Sm3Ni4Si4 (I-43m, No. 217) was studied in DFT (PBE), where its cell volume V equals 377.5 Å³ and its number of formula units Z equals 2.

PbCuO2Cl (Cmcm) was studied in r2SCAN+rVV10, where its cell volume V equals 347.2 Å³ and its number of formula units Z equals 4.

Within r2SCAN+SOC, RhIn2 (Fm-3m, No. 225) is found to have a cell volume V (Z = 4) of 252.4 Å³.

Within r2SCAN meta-GGA, 9R-ZnS is found to have a cell volume V (hexagonal axes, Z = 9) of 352.4 Å³ and a volume per atom of 19.58 Å³.

ZnInF6 (R-3, No. 148) was studied in r2SCAN meta-GGA, where its cell volume V (hexagonal axes, 24 atoms) equals 320.9 Å³.

Within r2SCAN+rVV10, La4AuSeS2 (P2/m, No. 10) is found to have a cell volume V (Z = 1) of 217.0 Å³ and a volume per atom of 27.12 Å³.

Rb2Sr4PbBi2 (I4/mmm, No. 139) was studied in r2SCAN meta-GGA, where its cell volume V equals 848.0 Å³ and its number of formula units Z equals 2.

double perovskite Sr2MnUO6 was studied in r2SCAN+U, where its cell volume V (20 atoms) equals 285.4 Å³ and its volume per atom equals 14.27 Å³.

NiPt3Ge2Si2 (Pm, No. 6) was studied in MACE-MPA-0 (machine-learned potential), where its cell volume V equals 122.3 Å³, its number of atoms in the cell equals 8 and its volume per atom equals 15.29 Å³.

Within HSE06 hybrid DFT, AgCu5 (P4/mmm, No. 123) is found to have a cell volume V (Z = 1) of 77.99 Å³.

Within r2SCAN+rVV10, columbite MgNb2O6 is found to have a cell volume V of 404.6 Å³ and a number of formula units Z of 4.

Within r2SCAN meta-GGA, CrMn2Pd (Pmma, No. 51) is found to have a cell volume V (8 atoms) of 116.1 Å³.

Within r2SCAN+rVV10, TaSeS (R3m) is found to have a cell volume V (hexagonal axes) of 188.0 Å³ and a number of formula units Z of 3.

Within DFT (PBEsol), HfSnS4 (P-4m2, No. 115) is found to have a cell volume V (Z = 1) of 125.0 Å³ and a volume per atom of 20.83 Å³.

Within r2SCAN meta-GGA, CoCuAl2 (Imm2, No. 44) is found to have a cell volume V of 97.42 Å³ and a number of formula units Z of 2.

Within PET-OMat-S (machine-learned potential), Ni2H (R-3m, No. 166) is found to have a cell volume V (hexagonal axes, 9 atoms) of 70.51 Å³ and a volume per atom of 7.835 Å³.